Computed values

crystal	space group	method	result
trigonal BaSrCoF6	P-31c	r2SCAN+U	Sr NQCC (absolute value) 56.1 MHz; frequency of the uppermost Sr NQR line 9.35 MHz; EFG Vzz (Co) 9.56 ×10²¹ V/m²; (Vxx − Vyy)/Vzz at the Co site 0.00; Co NQCC (absolute value) 97.1 MHz; frequency of the uppermost Co NQR line 20.8 MHz
orthorhombic Ta2NiTeSe4	Cmcm	r2SCAN+rVV10	Ta NQCC (absolute value) 812 MHz; frequency of the uppermost Ta NQR line 168 MHz; EFG Vzz (Te) 19.3 ×10²¹ V/m²; (Vxx − Vyy)/Vzz at the Te site 0.28
orthorhombic TiV2P	Cmcm	r2SCAN meta-GGA	V NQCC (absolute value) 3.41 MHz; frequency of the uppermost V NQR line 0.684 MHz; EFG Vzz (P) 1.12 ×10²¹ V/m²; (Vxx − Vyy)/Vzz at the P site 0.42
triclinic C9H13Cl2CoNS2	P-1	r2SCAN+rVV10	Co NQCC (absolute value) 113 MHz; frequency of the uppermost Co NQR line 22.3 MHz
hexagonal Ta2NbAlB8	P6/mmm	r2SCAN meta-GGA	Nb NQCC (absolute value) 44.5 MHz; frequency of the uppermost Nb NQR line 7.41 MHz; EFG Vzz (Al) 0.89 ×10²¹ V/m²; (Vxx − Vyy)/Vzz at the Al site 0.00; Al NQCC (absolute value) 3.15 MHz; frequency of the uppermost Al NQR line 0.944 MHz
tetragonal TiNb2AuN	P4/mmm	r2SCAN meta-GGA	Nb NQCC (absolute value) 102 MHz; frequency of the uppermost Nb NQR line 16.5 MHz; EFG Vzz (N) 0.69 ×10²¹ V/m²; (Vxx − Vyy)/Vzz at the N site 0.00; N NQCC (absolute value) 0.343 MHz; frequency of the uppermost N NQR line 0.257 MHz
tetragonal Ti2Ni2In	P4/mbm	r2SCAN meta-GGA	Ni NQCC (absolute value) 12.9 MHz; frequency of the uppermost Ni NQR line 7.26 MHz; EFG Vzz (In) 11.6 ×10²¹ V/m²; (Vxx − Vyy)/Vzz at the In site 0.00; In NQCC (absolute value) 217 MHz; frequency of the uppermost In NQR line 36.2 MHz
hexagonal Ba3SrTa2O9	P63/mmc	r2SCAN meta-GGA	Ta NQCC (absolute value) 1093 MHz; frequency of the uppermost Ta NQR line 234 MHz
tetragonal RbTl(SH)2	I4/m	r2SCAN meta-GGA	S NQCC (absolute value) 27.3 MHz; frequency of the uppermost S NQR line 13.7 MHz
BaLaMnSe3	Cmcm	r2SCAN+rVV10	La NQCC (absolute value) 19.8 MHz; frequency of the uppermost La NQR line 4.21 MHz; EFG Vzz (Mn) -3.86 ×10²¹ V/m²; (Vxx − Vyy)/Vzz at the Mn site 0.31; Mn NQCC (absolute value) 30.8 MHz; frequency of the uppermost Mn NQR line 9.07 MHz
tetragonal BaCu2Al9	I41/amd	r2SCAN meta-GGA	Cu NQCC (absolute value) 1.81 MHz; frequency of the uppermost Cu NQR line 0.910 MHz
tetragonal VCuAu2	P4/mmm	r2SCAN meta-GGA	Cu NQCC (absolute value) 6.39 MHz; frequency of the uppermost Cu NQR line 3.19 MHz
orthorhombic CsGdZnPo3	Cmcm	r2SCAN+rVV10	Gd NQCC (absolute value) 146 MHz; frequency of the uppermost Gd NQR line 74.7 MHz; EFG Vzz (Zn) -2.42 ×10²¹ V/m²; (Vxx − Vyy)/Vzz at the Zn site 0.59; Zn NQCC (absolute value) 7.15 MHz; frequency of the uppermost Zn NQR line 2.03 MHz
tetragonal HfNiPtCu	I-4m2	r2SCAN meta-GGA	Ni NQCC (absolute value) 2.21 MHz; frequency of the uppermost Ni NQR line 1.10 MHz; EFG Vzz (Cu) -4.40 ×10²¹ V/m²; (Vxx − Vyy)/Vzz at the Cu site 0.00; Cu NQCC (absolute value) 23.4 MHz; frequency of the uppermost Cu NQR line 11.7 MHz
CaFeCoGe2	I-4m2	r2SCAN meta-GGA	Ge NQCC (absolute value) 34.8 MHz; frequency of the uppermost Ge NQR line 5.68 MHz
monoclinic CsMoBr6	C2/c	r2SCAN+U+rVV10	Mo NQCC (absolute value) 6.03 MHz; frequency of the uppermost Mo NQR line 1.71 MHz
hexagonal HfVB4	P6/mmm	r2SCAN meta-GGA	V NQCC (absolute value) 0.482 MHz; frequency of the uppermost V NQR line 0.103 MHz; EFG Vzz (B) 0.19 ×10²¹ V/m²; (Vxx − Vyy)/Vzz at the B site 0.00; B NQCC (absolute value) 0.189 MHz; frequency of the uppermost B NQR line 0.094 MHz
MgIr2Al	P4/mmm	r2SCAN meta-GGA	Al NQCC (absolute value) 1.60 MHz; frequency of the uppermost Al NQR line 0.481 MHz
cubic Cs2AgVBr6	Fm-3m	r2SCAN+U+rVV10	Br NQCC (absolute value) 199 MHz; frequency of the uppermost Br NQR line 99.9 MHz
tetragonal ScMgZrPd	P4mm	r2SCAN meta-GGA	Mg NQCC (absolute value) 0.506 MHz; frequency of the uppermost Mg NQR line 0.152 MHz; EFG Vzz (Zr) 6.04 ×10²¹ V/m²; (Vxx − Vyy)/Vzz at the Zr site 0.00; Zr NQCC (absolute value) 25.7 MHz; frequency of the uppermost Zr NQR line 7.71 MHz
rhombohedral Na2V3Br8	R-3m	r2SCAN+U+rVV10	V NQCC (absolute value) 0.906 MHz; frequency of the uppermost V NQR line 0.194 MHz
monoclinic CaMg(AsO4)F	C2/c	r2SCAN meta-GGA	Mg NQCC (absolute value) 6.27 MHz; frequency of the uppermost Mg NQR line 1.77 MHz; EFG Vzz (As) 1.35 ×10²¹ V/m²; (Vxx − Vyy)/Vzz at the As site 0.90; As NQCC (absolute value) 10.2 MHz; frequency of the uppermost As NQR line 5.74 MHz
cubic PtBiAs	P213	r2SCAN meta-GGA	As NQCC (absolute value) 10.3 MHz; frequency of the uppermost As NQR line 5.16 MHz
orthorhombic Fe2GaO2(BO3)	Pbam	r2SCAN+U	B NQCC (absolute value) 2.57 MHz; frequency of the uppermost B NQR line 1.28 MHz